Calculated properties

When face-centered cubic Pt(111) on top of tetragonal Hf2Ge(112) is calculated with r²SCAN+rVV10, the work of separation is 5.74 J m-2, the minimum distance across the interface d_min is 2.51 Å and the contact potential difference is 2.50 eV.